Simulation summary

r2SCAN gives LaMg$_2$CuAu$_4$ in R-3m, No. 166 an energy above the ground-state hull of 97 meV/atom, an E$_{coh}$ of 3.68 eV atom⁻¹, a N(E$_F$) of 0.42 per eV per atom, a bare linear specific-heat coefficient γ$_b$ of 7.84 mJ/(mol K²), a crystal density of 10.9 g/cm3 and a spin-orbit-corrected formation energy per atom of -0.576 eV atom⁻¹.

r2SCAN predicts that Mg$_2$TiRh$_2$ in Cmmm, No. 65 has an energy above the ground-state hull of 51 meV/atom, an E$_{coh}$ of 4.42 eV atom⁻¹, a N(E$_F$) of 0.32 per eV per atom, a bare linear specific-heat coefficient γ$_b$ of 3.80 mJ/(mol K²) and a crystal density of 5.85 g/cm3.

r2SCAN gives HfNi$_5$ in Cmmm, No. 65 an energy above the ground-state hull of 82 meV/atom, an E$_{coh}$ of 5.19 eV atom⁻¹, a N(E$_F$) of 0.98 per eV per atom, a bare linear specific-heat coefficient γ$_b$ of 13.86 mJ/(mol K²), a crystal density of 10.95 g/cm3 and a spin-orbit-corrected formation energy per atom of -0.257 eV atom⁻¹.

r2SCAN predicts that NbPd9Ag2 in P4/mmm has an energy above the ground-state hull of 44 meV/atom, an E$_{coh}$ of 4.29 eV atom⁻¹, a N(E$_F$) of 0.72 per eV per atom, a bare linear specific-heat coefficient γ$_b$ of 20.4 mJ/(mol K²) and a crystal density of 11.36 g/cm3.

r2SCAN gives VFe4Pt5 in P4/mmm an energy above the ground-state hull of 33 meV/atom, an E$_{coh}$ of 5.57 eV atom⁻¹, a N(E$_F$) of 0.62 per eV per atom, a bare linear specific-heat coefficient γ$_b$ of 14.7 mJ/(mol K²), a crystal density of 14.91 g/cm3 and a spin-orbit-corrected formation energy per atom of -0.387 eV atom⁻¹.

r2SCAN predicts that Y$_3$Pd$_2$Zn$_4$ in C2/m, No. 12 has an energy above the ground-state hull of 44 meV/atom, an E$_{coh}$ of 3.56 eV atom⁻¹, a N(E$_F$) of 0.66 per eV per atom, a bare linear specific-heat coefficient γ$_b$ of 13.95 mJ/(mol K²) and a crystal density of 6.89 g/cm3.

r2SCAN predicts that La$_6$Fe$_9$Al$_4$As in I4/mcm, No. 140 has an energy above the ground-state hull of 53 meV/atom, an E$_{coh}$ of 4.46 eV atom⁻¹, a N(E$_F$) of 0.80 per eV per atom, a bare linear specific-heat coefficient γ$_b$ of 38.0 mJ/(mol K²) and a crystal density of 6.22 g/cm3.

r2SCAN predicts that ScCoIrIn in F-43m, No. 216 has an energy above the ground-state hull of 85 meV/atom, an E$_{coh}$ of 5.07 eV atom⁻¹, a N(E$_F$) of 0.35 per eV per atom, a bare linear specific-heat coefficient γ$_b$ of 3.28 mJ/(mol K²), a crystal density of 10.59 g/cm3 and a spin-orbit-corrected formation energy per atom of -0.492 eV atom⁻¹.

r2SCAN+rVV10 gives CoRhSe$_4$ in P2/m, No. 10 an energy above the ground-state hull of 74 meV/atom, an E$_{coh}$ of 3.97 eV atom⁻¹, a N(E$_F$) of 0.67 per eV per atom, a bare linear specific-heat coefficient γ$_b$ of 9.42 mJ/(mol K²) and a crystal density of 7.14 g/cm3.

r2SCAN predicts that Nb$_4$CuP in P4/mcc, No. 124 has an energy above the ground-state hull of 94 meV/atom, an E$_{coh}$ of 5.90 eV atom⁻¹, a N(E$_F$) of 0.81 per eV per atom, a bare linear specific-heat coefficient γ$_b$ of 11.52 mJ/(mol K²) and a crystal density of 8.15 g/cm3.

r2SCAN predicts that SrAcPt₂ intermetallic in No. 38 has an energy above the ground-state hull of 6 meV/atom, an E$_{coh}$ of 5.25 eV atom⁻¹, a N(E$_F$) of 0.46 per eV per atom, a bare linear specific-heat coefficient γ$_b$ of 4.36 mJ/(mol K²), a crystal density of 10.84 g/cm3 and a spin-orbit-corrected formation energy per atom of -1.030 eV atom⁻¹.

r2SCAN gives Sr2LaNi9 in R-3m an energy above the ground-state hull of 74 meV/atom, an E$_{coh}$ of 4.18 eV atom⁻¹, a N(E$_F$) of 0.61 per eV per atom, a bare linear specific-heat coefficient γ$_b$ of 17.3 mJ/(mol K²) and a crystal density of 7.63 g/cm3.

r2SCAN gives Sc$_5$SeS$_5$ in C2/m, No. 12 an energy above the ground-state hull of 42 meV/atom, an E$_{coh}$ of 5.53 eV atom⁻¹, a N(E$_F$) of 0.37 per eV per atom, a bare linear specific-heat coefficient γ$_b$ of 9.6 mJ/(mol K²) and a crystal density of 3.57 g/cm3.

r2SCAN+rVV10 gives Ca2La2Sb2N in I4/mmm an energy above the ground-state hull of 0.0 meV/atom, an E$_{coh}$ of 4.74 eV atom⁻¹, a N(E$_F$) of 0.47 per eV per atom, a bare linear specific-heat coefficient γ$_b$ of 7.77 mJ/(mol K²), a crystal density of 5.43 g/cm3 and a spin-orbit-corrected formation energy per atom of -1.412 eV atom⁻¹.

r2SCAN gives La$_5$Ag$_2$Al in I4/mcm, No. 140 an energy above the ground-state hull of 36 meV/atom, an E$_{coh}$ of 3.85 eV atom⁻¹, a N(E$_F$) of 1.04 per eV per atom, a bare linear specific-heat coefficient γ$_b$ of 19.60 mJ/(mol K²) and a crystal density of 6.40 g/cm3.

r2SCAN gives SrCu$_3$Pd$_4$O$_{12}$ in Im-3, No. 204 an energy above the ground-state hull of 7 meV/atom, an E$_{coh}$ of 4.06 eV atom⁻¹, a N(E$_F$) of 0.38 per eV per atom, a bare linear specific-heat coefficient γ$_b$ of 17.6 mJ/(mol K²) and a crystal density of 7.05 g/cm3.